r²SCAN+U+rVV10 gives trigonal cesium strontium manganese bromide Cs2SrMnBr6 (No. 164) an electron effective mass of 7.00 m₀.